{"compound": "PdGe3P4", "space_group": "I-42m", "method": "SevenNet-l3i5 (machine-learned potential)", "remark": "without LO-TO splitting", "highest zone-center phonon frequency [cm-1]": 342}
{"compound": "Mg4MnTe4Se", "space_group": "I-4", "method": "r²SCAN+rVV10", "electron mass (in the ab plane) [m_e]": 1.3, "electron mass (along c) [m_e]": 1.7}
{"compound": "skippenite (Bi2TeSe2)", "space_group": "R-3m, no. 166", "system": "F at the Te position, in the growth that favours it most", "method": "r²SCAN+rVV10 with HSE06 band edges", "formation energy with Fermi level at valence band top (charge +1) [eV]": 0.07, "formation energy with Fermi level at valence band top (charge 0) [eV]": 1.07, "formation energy with Fermi level at valence band top (charge -1) [eV]": 1.72}
{"compound": "Ta2AlC(0001) deposited on SrHBr(001)", "method": "r²SCAN+rVV10 with HSE06 band edges", "remark": "this method failed a lab check: a barrier's change between two metals on one substrate", "electron barrier [eV]": 1.29, "hole barrier [eV]": 3.48}
{"compound": "ErPt4In", "space_group": "F-43m, no. 216", "method": "r2SCAN", "electrons per atom (filled shells, Er 5d)": 2.1, "band centre from the Fermi level (filled shells, Er 5d) [eV]": -3.51, "electrons per atom (filled shells, Pt 5d)": 8.9, "band centre from the Fermi level (filled shells, Pt 5d) [eV]": -3.56, "electrons per atom (filled shells, In 5s)": 1.3, "band centre from the Fermi level (filled shells, In 5s) [eV]": -5.65}
{"compound": "MoSI", "space_group": "F-43m, no. 216", "system": "temperature: 900, bands: hse06, carriers: electrons, doping: 19", "method": "AMSET without the carriers' screening of phonons (r²SCAN's bands fitted to HSE06's, with spin-orbit coupling)", "Seebeck coefficient with 10¹⁹ electrons per cm³ at 900 K by AMSET [μV/K]": -470, "peak power factor with electrons at 900 K by AMSET [μW/(cm K²)]": 23.8, "peak power factor with electrons at 900 K by AMSET along the best axis [μW/(cm K²)]": 23.8, "ratio of the best axis's peak power factor with electrons at 900 K by AMSET to the worst axis's at that doping": 1.0, "peak figure of merit with electrons at 900 K for an assumed lattice": 1.49}
{"compound": "Cu2Te2Se5", "space_group": "C2/m", "system": "holes", "method": "r²SCAN + SOC", "remark": "The undoped crystal's own electrons and holes change the coefficient by 10 μV/K or more up to 10²¹ per cm³ at 300 K, up to 10²¹ at 600 K and up to 10²¹ at 900 K, and the second set's often at heavier doping and lower temperature too. Those values hang on the overlap, and on giving electrons and holes the same relaxation time. r2SCAN can close a real gap", "highest power factor over relaxation time (300 K) [×10¹⁰ W/(m K² s)]": 6.6, "highest power factor over relaxation time (600 K) [×10¹⁰ W/(m K² s)]": 10, "highest power factor over relaxation time (900 K) [×10¹⁰ W/(m K² s)]": 10}
{"compound": "Mg4Zr5", "space_group": "I4/mmm", "method": "PBEsol", "lowest optical phonon at the zone centre (negative if imaginary) [cm⁻¹]": 117.5}
{"compound": "La4Mg3Pd", "space_group": "P4/mmm, no. 123", "method": "r2SCAN", "permittivity at 633 nm (ε1)": -5.1, "permittivity at 633 nm (ε2)": 17}
{"compound": "LiY2OsO6", "space_group": "P21/c", "method": "r2SCAN", "field gradient Vzz (Li) [×10²¹ V/m²]": -0.063, "field gradient's asymmetry (Li)": 0.90, "quadrupole coupling size (Li) [MHz]": 0.061, "highest NQR line (Li) [MHz]": 0.035, "field gradient Vzz (Y) [×10²¹ V/m²]": -8.11, "field gradient's asymmetry (Y)": 0.52}
{"compound": "NaTlMnBr6", "space_group": "P312, no. 149", "method": "HSE06", "computed least direct gap [eV]": 1.36, "computed band gap with spin-orbit coupling [eV]": 1.12}
{"compound": "BaMoS4", "space_group": "I41/a, no. 88", "method": "PBEsol", "lowest optical phonon at the zone centre (negative if imaginary) [cm⁻¹]": -33.67}
{"compound": "La4CoCd", "space_group": "F-43m", "method": "r2SCAN", "remark": "metallic, and in good metals electrons carry most of the heat", "bulk over shear modulus": 3.22, "longitudinal sound speed [km/s]": 3.04, "transverse sound speed [km/s]": 1.43, "mean sound speed [km/s]": 1.61, "Debye temperature [K]": 156, "minimum lattice thermal conductivity [W/(m K)]": 0.35}
{"compound": "film of BaSiF6(10-10) on rhombohedral Al2O3(01-12), fit 2", "method": "r²SCAN+rVV10", "work of separation [J/m²]": 0.789, "shortest distance across [Å]": 1.92, "interface dipole [eV]": -0.630}
{"compound": "TlPbNpCl6", "space_group": "P-31c, no. 163", "method": "r²SCAN+U", "electrons per atom (filled shells, Np 6d)": 1.6, "electrons per atom (filled shells, Np 5f)": 4.2, "band centre from the valence band top (filled shells, Np 5f) [eV]": -0.30, "electrons per atom (filled shells, Cl 3p)": 5.4, "band centre from the valence band top (filled shells, Cl 3p) [eV]": -3.17}
{"compound": "a-In2O3-SnO2-WO3 (34.8 mol% SnO2 and 20.3 mol% WO3, balance In2O3)", "method": "r²SCAN+rVV10", "remark": "a learned potential made the glass", "density [g/cm³]": 6.92}
{"compound": "Sc2InS", "space_group": "R-3m, no. 166", "method": "r2SCAN", "shear modulus [GPa]": 46.1, "Young's modulus [GPa]": 116, "Poisson ratio": 0.26, "density [g/cm³]": 4.71, "hydrostatic bulk modulus [GPa]": 81.0, "universal anisotropy index": 1.2}
{"compound": "Ru5Ga", "space_group": "Cmmm, no. 65", "method": "r2SCAN", "lowest optical phonon at the zone centre (negative if imaginary) [cm⁻¹]": 58.42}
{"compound": "BaPtZn3", "space_group": "Cmcm, no. 63", "method": "r2SCAN", "states at the Fermi level [per eV per atom]": 0.43}
{"compound": "a-Ge0.61Ti0.39O2", "method": "r²SCAN with HSE06's shift", "remark": "a learned potential made the glass", "computed Tauc gap [eV]": 4.633, "refractive index at 633 nm": 1.869}
{"compound": "K2PaF7", "space_group": "C2/c", "method": "r2SCAN", "vibrational free energy (50 K) [meV/atom]": 42, "vibrational free energy (100 K) [meV/atom]": 38, "vibrational free energy (200 K) [meV/atom]": 22, "vibrational free energy (298 K) [meV/atom]": -3, "vibrational free energy (600 K) [meV/atom]": -122, "vibrational free energy (1000 K) [meV/atom]": -338}
{"compound": "Nb2Ru3Ni3Al4", "space_group": "P1, no. 1", "system": "neutral Ru-on-Ni antisite defect (site 2 of 3), 36-atom cell", "method": "WC", "density of states within about 0.4 eV of the Fermi level [states/eV per atom]": 0.547}
{"compound": "(01-12) Ca4PtO6 surface", "space_group": "R-3c, no. 167", "system": "outermost layer a half layer of O, subsurface a half layer of PtO and Ca", "method": "r2SCAN", "tensile surface stress averaged over directions [N/m]": -1.6}
{"compound": "Sc3Si2B4", "space_group": "P-62m, no. 189", "system": "spin-orbit: if heavy", "method": "r2SCAN", "resistivity at 300 K of a square wire 8 nm wide in r2SCAN, with any correction for spin-orbit coupling [μΩ cm]": 24.8}
{"compound": "HfGe2O6", "space_group": "C2/c, no. 15", "method": "r2SCAN", "shear modulus [GPa]": 49.4, "Young's modulus [GPa]": 125, "Poisson ratio": 0.27, "density [g/cm³]": 5.53, "hydrostatic bulk modulus [GPa]": 89.8, "universal anisotropy index": 0.37}
{"compound": "RbCoInF6", "space_group": "C2/c, no. 15", "method": "HSE06", "computed band gap [eV]": 3.62}
{"compound": "Ba2ScHO3", "space_group": "I4mm", "system": "at 300 K", "method": "r2SCAN", "median free path (heat carriers) [nm]": 59, "median speed (heat carriers) [km/s]": 2.7, "median lifetime (heat carriers) [ps]": 21}
{"compound": "Ni3Ge/GaN(000-1) stack", "method": "r²SCAN with HSE06 band edges", "remark": "this method failed its lab check", "electron barrier [eV]": 1.59, "hole barrier [eV]": 1.56}
{"compound": "Ca3MoO6", "space_group": "R-3, no. 148", "method": "HSE12s", "remark": "without LO-TO splitting", "highest zone-center phonon frequency [cm-1]": 827}
{"compound": "Mn3AlB", "space_group": "P63/mmc", "method": "r2SCAN", "volume [Å³/atom]": 12.4}
{"compound": "BaAl2O4", "space_group": "P6322", "method": "r2SCAN", "energy above hull [meV/atom]": 0.0, "cohesive energy [eV/atom]": 6.26, "density [g/cm³]": 4.07, "measured": "BaAl2O4 (P63): density 3.99 g/cm³"}
{"compound": "Ag2AuGe2Si3P6", "space_group": "Cm, no. 8", "method": "Boltzmann equation in r²SCAN", "share of the lattice thermal conductivity that is tunnelling between modes at 300 K by the Boltzmann equation in r2SCAN [%]": 32.27, "ratio of the best direction's lattice thermal conductivity to the worst's at 300 K by the Boltzmann equation in r2SCAN": 1.26, "lattice thermal conductivity in its worst direction at 300 K by the Boltzmann equation in r2SCAN [W/(m K)]": 0.65, "mean width of the phonons, as a share of their frequency, at 300 K by the Boltzmann equation in r2SCAN [%]": 4.54, "mean lattice thermal conductivity at 300 K by the Boltzmann equation in r2SCAN [W/(m K)]": 0.72}